* La$_{2}$Mo$_{2}$O$_{7}$ [Pnnm, No. 58]: r2SCAN+U magnetic moment 0.00 μB/formula unit
* Ti2TaO2N [Amm2]: r²SCAN magnetic moment 0.00 μB/formula unit